DFT-r2SCAN gives In2GaP3 (P3m1) (-0.75% biaxial strain in the (0001) plane) a lowest q = 0 optical phonon frequency ν$_{opt}$ (minus sign if imaginary) of 51.30 1/cm, an isotropic average of the lattice thermal conductivity tensor at 300 K of 38.80 W m⁻¹ K⁻¹, a basal-plane (⊥ c) lattice thermal conductivity at T = 300 K of 39.74 W m⁻¹ K⁻¹, a lattice thermal conductivity κ$_L$ along c at 300 K of 36.90 W m⁻¹ K⁻¹ and a direction-averaged lattice contribution to the thermal conductivity at 300 K with every element isotopically pure of 39.52 W m⁻¹ K⁻¹.

DFT-HSE06 predicts that Ta2NbWCu2 (Cmmm, orthorhombic) has a lowest q = 0 optical phonon frequency ν$_{opt}$ (minus sign if imaginary) of 62.03 1/cm.

DFT-r2SCAN gives Mg$_3$CdO$_4$ (Pmmm) (uniaxial ε_[100] = +1.5%, ε$_⊥$ = 0) a lowest q = 0 optical phonon frequency ν$_{opt}$ (minus sign if imaginary) of 117.3 1/cm, an average ε$_∞$ of 3.592 and a static refractive index n(0) averaged over directions of 1.895.

PET-MAD-S 1.6 (machine-learned potential) gives TaPt$_2$ (Cmcm) (+1.5% shear deformation between [001] and [100]) a lowest q = 0 optical phonon frequency ν$_{opt}$ (minus sign if imaginary) of 59.38 1/cm.